Computed values

Q: What does GGA-PBEsol give for monoclinic Rb₂MgZn₂S₄ in C2/m, No. 12?
A: The calculated energy gap is 2.6 eV.

Task: estimate the sX-LDA result for Pt4Se3S5 in P3m1 (remark: doubtful: the gap is so narrow that the bands may be crossed or inverted).
Answer: calculated energy gap 0.1 eV

Task: estimate the HSE result for ScTi2N2 in Immm.
Answer: calculated energy gap 0.0 eV

Q: What does HSE06 with spin-orbit coupling give for CuBe2AlTe4 in Pmn21?
A: The calculated energy gap is 2.0 eV.

Q: What does HSE give for MgSnPBi in I212121?
A: The calculated energy gap is 0.5 eV.

Q: What does GGA-PBEsol give for K2TlVSe4 in I-42m (+1% uniaxial strain along [001])?
A: The calculated energy gap is 1.2 eV.

Task: estimate the HSE06+D3 result for orthorhombic Cd₂ZnO₃ in Imm2, No. 44.
Answer: calculated energy gap 1.3 eV

Task: estimate the HSE result for cubic Cd₆SnO₈ in Fm3̄m, No. 225.
Answer: calculated energy gap 1.4 eV